| formula | space group | theory | cell volume (Z = 2) [Å³] | volume per atom [Å³] |
|---|---|---|---|---|
| Lu6Se5 | C2/m | DFT (PBEsol) | 494.2 | 22.46 |